DFT results

According to r2SCAN+D3(BJ), Ti₃Zn₂Ga [Cmmm, no. 65] has a cell volume V (12 atoms) of 179.3 Å³.